First-principles data

r²SCAN+rVV10 gives orthorhombic ZnGeN2 [Pna21] a unit cell volume (16 atoms) of 180.3 Å³ and a volume per atom of 11.27 Å³.
r2SCAN gives NiAs-type BaO a volume of the unit cell of 82.16 Å³, a number of formula units Z of 2 and a volume per atom of 20.54 Å³.